Calculated properties

G0W0 from r2SCAN run on monoclinic BiTa3O9 (space group #11) finished: smallest direct quasiparticle gap from G0W0 on top of r2SCAN = 4.56 eV, difference between the direct and fundamental band gaps (G0W0 from r2SCAN) = 0.00 eV